DFT results

Within r2SCAN+U, Li2NiO2 (Immm) (at 600 K) is found to have a single-grain lattice thermal conductivity κ$_{l}$ (a axis, 100 nm grain) of 20 W/mK, a phonon thermal conductivity in the b direction inside one 100 nm grain of 5.1 W/mK and a single-grain lattice thermal conductivity κ$_{l}$ (c axis, 100 nm grain) of 6.4 W/mK.
Ca$_{2}$SeS (R$\bar{3}$m) (for T = 300 K) was studied in r2SCAN, where its single-grain lattice thermal conductivity κ$_{l}$ (a axis, 100 nm grain) equals 7.0 W/mK, its phonon thermal conductivity in the b direction inside one 100 nm grain equals 7.0 W/mK and its single-grain lattice thermal conductivity κ$_{l}$ (c axis, 100 nm grain) equals 6.4 W/mK.
PbYCuS3 (Pnma) (at 300 K) was studied in r2SCAN, where its single-grain lattice thermal conductivity κ$_{l}$ (a axis, 100 nm grain) equals 0.69 W/mK, its phonon thermal conductivity in the b direction inside one 100 nm grain equals 0.98 W/mK and its single-grain lattice thermal conductivity κ$_{l}$ (c axis, 100 nm grain) equals 0.31 W/mK.
Within r2SCAN+rVV10, Ga2S3 (I41md) (at 300 K) is found to have a single-grain lattice thermal conductivity κ$_{l}$ (a axis, 100 nm grain) of 3.1 W/mK, a phonon thermal conductivity in the b direction inside one 100 nm grain of 3.1 W/mK and a single-grain lattice thermal conductivity κ$_{l}$ (c axis, 100 nm grain) of 2.2 W/mK.
K3GaO3 (C2/m) (at 300 K) was studied in r2SCAN, where its single-grain lattice thermal conductivity κ$_{l}$ (a axis, 100 nm grain) equals 1.6 W/mK, its phonon thermal conductivity in the b direction inside one 100 nm grain equals 1.0 W/mK and its single-grain lattice thermal conductivity κ$_{l}$ (c axis, 100 nm grain) equals 1.1 W/mK.
BaMn2O(PO4)2 (C2) (at 600 K) was studied in r2SCAN+U, where its single-grain lattice thermal conductivity κ$_{l}$ (a axis, 100 nm grain) equals 2.1 W/mK, its phonon thermal conductivity in the b direction inside one 100 nm grain equals 1.3 W/mK and its single-grain lattice thermal conductivity κ$_{l}$ (c axis, 100 nm grain) equals 0.74 W/mK.
Within r2SCAN, Ba$_{5}$Ru$_{2}$O$_{9}$Br$_{2}$ (P6$_{3}$/mmc) (for T = 300 K) is found to have a single-grain lattice thermal conductivity κ$_{l}$ (a axis, 100 nm grain) of 1.3 W/mK, a phonon thermal conductivity in the b direction inside one 100 nm grain of 1.3 W/mK and a single-grain lattice thermal conductivity κ$_{l}$ (c axis, 100 nm grain) of 0.58 W/mK.
Ho(SeO3)Cl (Pnma) (at 300 K) was studied in r2SCAN, where its single-grain lattice thermal conductivity κ$_{l}$ (a axis, 100 nm grain) equals 0.92 W/mK, its phonon thermal conductivity in the b direction inside one 100 nm grain equals 2.9 W/mK and its single-grain lattice thermal conductivity κ$_{l}$ (c axis, 100 nm grain) equals 1.6 W/mK.
Within r2SCAN, CaMg$_{2}$Al$_{2}$N$_{4}$ (Cm) (for T = 300 K) is found to have a single-grain lattice thermal conductivity κ$_{l}$ (a axis, 100 nm grain) of 6.0 W/mK, a phonon thermal conductivity in the b direction inside one 100 nm grain of 12 W/mK and a single-grain lattice thermal conductivity κ$_{l}$ (c axis, 100 nm grain) of 6.4 W/mK.
stibivanite-2M (VSb$_{2}$O$_{5}$) (for T = 600 K) was studied in r2SCAN+U, where its single-grain lattice thermal conductivity κ$_{l}$ (a axis, 100 nm grain) equals 1.2 W/mK, its phonon thermal conductivity in the b direction inside one 100 nm grain equals 0.61 W/mK and its single-grain lattice thermal conductivity κ$_{l}$ (c axis, 100 nm grain) equals 2.2 W/mK.
Within r2SCAN, BaCa$_{2}$Si$_{3}$O$_{9}$ (P$\bar{1}$) (for T = 300 K) is found to have a single-grain lattice thermal conductivity κ$_{l}$ (a axis, 100 nm grain) of 2.1 W/mK, a phonon thermal conductivity in the b direction inside one 100 nm grain of 1.7 W/mK and a single-grain lattice thermal conductivity κ$_{l}$ (c axis, 100 nm grain) of 1.7 W/mK.
NiPdS$_{4}$ (C2/c) (for T = 600 K) was studied in r2SCAN+rVV10, where its single-grain lattice thermal conductivity κ$_{l}$ (a axis, 100 nm grain) equals 3.2 W/mK, its phonon thermal conductivity in the b direction inside one 100 nm grain equals 0.42 W/mK and its single-grain lattice thermal conductivity κ$_{l}$ (c axis, 100 nm grain) equals 2.9 W/mK.
GaCrSnO$_{6}$ (P4$_{2}$nm) (for T = 300 K) was studied in r2SCAN+U, where its single-grain lattice thermal conductivity κ$_{l}$ (a axis, 100 nm grain) equals 4.8 W/mK, its phonon thermal conductivity in the b direction inside one 100 nm grain equals 4.8 W/mK and its single-grain lattice thermal conductivity κ$_{l}$ (c axis, 100 nm grain) equals 4.5 W/mK.
Within r2SCAN, AgPtRhO$_{4}$ (Imma) (for T = 300 K) is found to have a single-grain lattice thermal conductivity κ$_{l}$ (a axis, 100 nm grain) of 5.0 W/mK, a phonon thermal conductivity in the b direction inside one 100 nm grain of 5.1 W/mK and a single-grain lattice thermal conductivity κ$_{l}$ (c axis, 100 nm grain) of 4.3 W/mK.
NaOsO3 (Pnma) (at 300 K) was studied in r2SCAN, where its single-grain lattice thermal conductivity κ$_{l}$ (a axis, 100 nm grain) equals 7.0 W/mK, its phonon thermal conductivity in the b direction inside one 100 nm grain equals 6.8 W/mK and its single-grain lattice thermal conductivity κ$_{l}$ (c axis, 100 nm grain) equals 6.9 W/mK.
Within r2SCAN, BeCN2 (I-42d) (at 300 K) is found to have a single-grain lattice thermal conductivity κ$_{l}$ (a axis, 100 nm grain) of 12 W/mK, a phonon thermal conductivity in the b direction inside one 100 nm grain of 12 W/mK and a single-grain lattice thermal conductivity κ$_{l}$ (c axis, 100 nm grain) of 23 W/mK.
Within r2SCAN+rVV10, ScSiTe$_{3}$ (P$\bar{3}$1m) (for T = 300 K) is found to have a single-grain lattice thermal conductivity κ$_{l}$ (a axis, 100 nm grain) of 3.8 W/mK, a phonon thermal conductivity in the b direction inside one 100 nm grain of 3.8 W/mK and a single-grain lattice thermal conductivity κ$_{l}$ (c axis, 100 nm grain) of 0.74 W/mK.
Within r2SCAN+U, CaFe$_{2}$(P$_{2}$O$_{7}$)$_{2}$ (P$\bar{1}$) (for T = 600 K) is found to have a single-grain lattice thermal conductivity κ$_{l}$ (a axis, 100 nm grain) of 1.6 W/mK, a phonon thermal conductivity in the b direction inside one 100 nm grain of 1.8 W/mK and a single-grain lattice thermal conductivity κ$_{l}$ (c axis, 100 nm grain) of 1.4 W/mK.
InNbO$_{4}$ (indium niobate) (Pnc2) (for T = 600 K) was studied in r2SCAN, where its single-grain lattice thermal conductivity κ$_{l}$ (a axis, 100 nm grain) equals 4.0 W/mK, its phonon thermal conductivity in the b direction inside one 100 nm grain equals 3.6 W/mK and its single-grain lattice thermal conductivity κ$_{l}$ (c axis, 100 nm grain) equals 2.7 W/mK.
Within r2SCAN+rVV10, BaAu2SiSe3S (P1) (at 600 K) is found to have a single-grain lattice thermal conductivity κ$_{l}$ (a axis, 100 nm grain) of 0.73 W/mK, a phonon thermal conductivity in the b direction inside one 100 nm grain of 0.43 W/mK and a single-grain lattice thermal conductivity κ$_{l}$ (c axis, 100 nm grain) of 0.46 W/mK.
Within r2SCAN+U, Co$_{2}$(SeO$_{3}$)F$_{2}$ (Pnma) (for T = 300 K) is found to have a single-grain lattice thermal conductivity κ$_{l}$ (a axis, 100 nm grain) of 3.3 W/mK, a phonon thermal conductivity in the b direction inside one 100 nm grain of 4.6 W/mK and a single-grain lattice thermal conductivity κ$_{l}$ (c axis, 100 nm grain) of 2.9 W/mK.
CsLuCdTe3 (Cmcm) (at 300 K) was studied in r2SCAN+rVV10, where its single-grain lattice thermal conductivity κ$_{l}$ (a axis, 100 nm grain) equals 1.3 W/mK, its phonon thermal conductivity in the b direction inside one 100 nm grain equals 0.38 W/mK and its single-grain lattice thermal conductivity κ$_{l}$ (c axis, 100 nm grain) equals 0.97 W/mK.
CaHfSi$_{2}$O$_{7}$ (C2) (for T = 600 K) was studied in r2SCAN, where its single-grain lattice thermal conductivity κ$_{l}$ (a axis, 100 nm grain) equals 1.8 W/mK, its phonon thermal conductivity in the b direction inside one 100 nm grain equals 1.4 W/mK and its single-grain lattice thermal conductivity κ$_{l}$ (c axis, 100 nm grain) equals 1.9 W/mK.
Within r2SCAN, K$_{2}$PbP$_{4}$O$_{12}$ (I$\bar{4}$) (for T = 300 K) is found to have a single-grain lattice thermal conductivity κ$_{l}$ (a axis, 100 nm grain) of 0.66 W/mK, a phonon thermal conductivity in the b direction inside one 100 nm grain of 0.66 W/mK and a single-grain lattice thermal conductivity κ$_{l}$ (c axis, 100 nm grain) of 0.58 W/mK.
Within r2SCAN, Ba2Sn3O8 (C2/m) (at 600 K) is found to have a single-grain lattice thermal conductivity κ$_{l}$ (a axis, 100 nm grain) of 1.9 W/mK, a phonon thermal conductivity in the b direction inside one 100 nm grain of 2.5 W/mK and a single-grain lattice thermal conductivity κ$_{l}$ (c axis, 100 nm grain) of 2.9 W/mK.
LaMnSbO$_{6}$ (P312) (for T = 600 K) was studied in r2SCAN+U, where its single-grain lattice thermal conductivity κ$_{l}$ (a axis, 100 nm grain) equals 3.7 W/mK, its phonon thermal conductivity in the b direction inside one 100 nm grain equals 3.7 W/mK and its single-grain lattice thermal conductivity κ$_{l}$ (c axis, 100 nm grain) equals 2.8 W/mK.
Within r2SCAN, BaCa2(CO3)2F2 (Cmcm) (at 600 K) is found to have a single-grain lattice thermal conductivity κ$_{l}$ (a axis, 100 nm grain) of 1.2 W/mK, a phonon thermal conductivity in the b direction inside one 100 nm grain of 1.1 W/mK and a single-grain lattice thermal conductivity κ$_{l}$ (c axis, 100 nm grain) of 1.3 W/mK.
Sr$_{2}$GaTaO$_{6}$ (strontium gallium tantalate) (C2/m) (for T = 600 K) was studied in r2SCAN, where its single-grain lattice thermal conductivity κ$_{l}$ (a axis, 100 nm grain) equals 2.4 W/mK, its phonon thermal conductivity in the b direction inside one 100 nm grain equals 2.5 W/mK and its single-grain lattice thermal conductivity κ$_{l}$ (c axis, 100 nm grain) equals 2.6 W/mK.
Hg$_{2}$Mo$_{2}$O$_{7}$ (P$\bar{1}$) (for T = 300 K) was studied in r2SCAN, where its single-grain lattice thermal conductivity κ$_{l}$ (a axis, 100 nm grain) equals 2.2 W/mK, its phonon thermal conductivity in the b direction inside one 100 nm grain equals 1.6 W/mK and its single-grain lattice thermal conductivity κ$_{l}$ (c axis, 100 nm grain) equals 2.1 W/mK.
Within r2SCAN+rVV10, Pa$_{2}$N$_{3}$Cl (C2/m) (for T = 300 K) is found to have a single-grain lattice thermal conductivity κ$_{l}$ (a axis, 100 nm grain) of 0.67 W/mK, a phonon thermal conductivity in the b direction inside one 100 nm grain of 6.7 W/mK and a single-grain lattice thermal conductivity κ$_{l}$ (c axis, 100 nm grain) of 4.7 W/mK.
Na$_{6}$MnSe$_{4}$ (P6$_{3}$mc) (for T = 300 K) was studied in r2SCAN+rVV10, where its single-grain lattice thermal conductivity κ$_{l}$ (a axis, 100 nm grain) equals 0.80 W/mK, its phonon thermal conductivity in the b direction inside one 100 nm grain equals 0.80 W/mK and its single-grain lattice thermal conductivity κ$_{l}$ (c axis, 100 nm grain) equals 0.87 W/mK.
Fe$_{2}$WO$_{6}$ (Pbcn) (for T = 600 K) was studied in r2SCAN+U, where its single-grain lattice thermal conductivity κ$_{l}$ (a axis, 100 nm grain) equals 2.4 W/mK, its phonon thermal conductivity in the b direction inside one 100 nm grain equals 1.7 W/mK and its single-grain lattice thermal conductivity κ$_{l}$ (c axis, 100 nm grain) equals 2.9 W/mK.